DFT results

Zr3TiTa6Si8 (P1)
functional: r²SCAN
unit cell volume: 293.1 Å³
number of formula units Z: 1

HfSeTe (C2/m)
functional: PBE+D3(BJ)
conventional cell volume (12 atoms): 321.4 Å³